Computed values

| Formula | Space group | Method | Density of states at the Fermi level with spin-orbit coupling [per eV per atom] |
|---|---|---|---|
| orthorhombic Ti₂PdPt₅ | Pbam, orthorhombic | r2SCAN meta-GGA | 0.21 |
| FrAmTe2 | R-3m | r2SCAN+rVV10 | 0.81 |
| orthorhombic KPdPuSe₃ | Cmcm, orthorhombic | r2SCAN+rVV10 | 0.56 |
| tetragonal FePd₉Te₂ | P4/mmm, tetragonal | r2SCAN meta-GGA | 0.78 |
| monoclinic Sr₂AuGe | P2₁/m, monoclinic | r2SCAN meta-GGA | 0.53 |
| La8SbAs3Te4 | R-3m | r2SCAN+rVV10 | 0.41 |
| tetragonal LaTiIr₂Ga | I4̄m2, tetragonal | r2SCAN meta-GGA | 0.76 |
| LaPd4Au | F-43m | r2SCAN meta-GGA | 0.55 |